First-principles data

compound & symmetry & functional & result \\
\hline
MoO$_3$ & I23, No. 197 & r²SCAN+U & shear elastic modulus 31.8 GPa; Young modulus 76 GPa \\
rhombohedral Li$_3$Fe$_2$(PO$_4$)$_3$ & - & r²SCAN+U & shear elastic modulus 53 GPa; Young modulus 135 GPa \\
BaGeF & R-3m & r²SCAN & shear elastic modulus 29.2 GPa; Young modulus 74.0 GPa; lateral contraction ratio ν 0.27; ρ 5.29 g cm⁻³; incompressibility K 52.6 GPa; universal elastic anisotropy index 0.43 \\
Ca$_2$Au$_2$SbP & P3m1, No. 156 & r²SCAN & shear elastic modulus 30.2 GPa; Young modulus 78.0 GPa; lateral contraction ratio ν 0.29; ρ 7.46 g cm⁻³; incompressibility K 55.9 GPa; universal elastic anisotropy index 0.74 \\
La3Cu3Sb4 & I-43d & r²SCAN & shear elastic modulus 49 GPa; Young modulus 120 GPa \\
Sc$_5$Si$_2$Sb & I4/mcm, No. 140 & r²SCAN & shear elastic modulus 50.7 GPa; Young modulus 127 GPa; lateral contraction ratio ν 0.25; ρ 4.03 g cm⁻³; incompressibility K 85.5 GPa; universal elastic anisotropy index 0.50 \\
La$_2$CuAu & Amm2, No. 38 & r²SCAN & shear elastic modulus 13.2 GPa; Young modulus 37.0 GPa; lateral contraction ratio ν 0.40; ρ 8.41 g cm⁻³; incompressibility K 60.3 GPa; universal elastic anisotropy index 3.4 \\
Ce$_2$Te$_4$O$_{11}$Cl$_2$ & P$\bar{1}$, No. 2 & r²SCAN & shear elastic modulus 16.6 GPa; Young modulus 41.0 GPa; lateral contraction ratio ν 0.23; ρ 4.76 g cm⁻³; incompressibility K 17.4 GPa; universal elastic anisotropy index 2.9 \\